Calculated properties

When a hydrogen interstitial defect (H_i) in In2O(PO4) in #2 (growth conditions most conducive to defect formation) is calculated with r2SCAN with HSE06 band edges (remark: further charges may be stable), the E_form at the VBM (q = +1) is -0.93 eV and the E_form at the VBM (q = -1) is 5.29 eV.

We ran r2SCAN with HSE06 band edges on substitutional nitrogen on the sulfur site (N_S) in Cu2CdGeSe2S2 in #42 (growth conditions most conducive to defect formation) and found that its E_form at the VBM (q = 0) is 3.18 eV and its E_form at the VBM (q = -1) is 3.23 eV.

When a tellurium vacancy (V_Te) in Cu2CdSnTe3S in #8 (2a site (0.61, 0, 0.19), most favorable growth conditions for the defect) is calculated with r2SCAN+rVV10 with HSE06 band edges (remark: further charges may be stable), the E_form at the VBM (q = 0) is 1.35 eV.

When substitutional niobium on the zirconium site (Nb_Zr) in zirconium disulphide (ZrS2) in #166 (growth conditions most conducive to defect formation) is calculated with r2SCAN+rVV10 with HSE06 band edges, the E_form at the VBM (q = +1) is -0.31 eV, the E_form at the VBM (q = 0) is 0.72 eV and the E_form at the VBM (q = -1) is 2.26 eV.

When a tin vacancy (V_Sn) in cubic barium metastannate in #221 (growth conditions most conducive to defect formation) is calculated with r2SCAN with HSE06 band edges, the E_form at the VBM (q = -3) is 11.07 eV and the E_form at the VBM (q = -4) is 12.69 eV.

When a carbon interstitial defect (C_i) in alpha-trisilicon tetranitride (growth conditions most conducive to defect formation) is calculated with r2SCAN with HSE06 band edges, the E_form at the VBM (q = -2) is 12.88 eV.

We ran r2SCAN with HSE06 band edges on a Tm atom occupying an Ag lattice site in Ag2Zr(SeO3)2F2 in Cmce, orthorhombic (8d site (0.22, 0, 0), in equilibrium with the host's decomposition products) (remark: further charges may be stable) and found that its E_form at the VBM (q = +2) is -0.64 eV, its E_form at the VBM (q = +1) is 1.90 eV and its E_form at the VBM (q = 0) is 3.91 eV.

We ran r2SCAN+rVV10 with HSE06 band edges on substitutional chlorine on the selenium site (Cl_Se) in InSbSe in #8 (2a site (0.89, 0, 0.22), most favorable growth conditions for the defect) and found that its E_form at the VBM (q = +1) is -0.02 eV, its E_form at the VBM (q = 0) is 1.43 eV, its E_form at the VBM (q = -1) is 2.48 eV, its E_form at the VBM (q = -2) is 4.34 eV and its E_form at the VBM (q = -3) is 6.33 eV.

We ran r2SCAN with HSE06 band edges on substitutional carbon on the tin site (C_Sn) in Ta2RuPtSn2 in #122 (growth conditions most conducive to defect formation) (remark: further charges may be stable) and found that its E_form at the VBM (q = +4) is 5.03 eV, its E_form at the VBM (q = +3) is 5.36 eV, its E_form at the VBM (q = +2) is 5.36 eV, its E_form at the VBM (q = +1) is 5.74 eV, its E_form at the VBM (q = 0) is 5.97 eV and its E_form at the VBM (q = -1) is 7.10 eV.

We ran r2SCAN+rVV10 with HSE06 band edges on substitutional magnesium on the actinium site (Mg_Ac) in AcBi3S6 in #11 (growth conditions most conducive to defect formation) and found that its E_form at the VBM (q = +1) is 0.82 eV, its E_form at the VBM (q = 0) is 2.02 eV and its E_form at the VBM (q = -1) is 2.30 eV.

When a sodium self-interstitial (Na_i) in Na14Mg2Te9 in #147 (growth conditions most conducive to defect formation) is calculated with r2SCAN+rVV10 with HSE06 band edges, the E_form at the VBM (q = +1) is -1.89 eV and the E_form at the VBM (q = 0) is 1.06 eV.

We ran r2SCAN+rVV10 with HSE06 band edges on a phosphorus antisite on the indium site (P_In) in ordered InAs0.75P0.25 in #215 (growth conditions most conducive to defect formation) (remark: further charges may be stable) and found that its E_form at the VBM (q = +2) is 0.68 eV and its E_form at the VBM (q = +1) is 1.24 eV.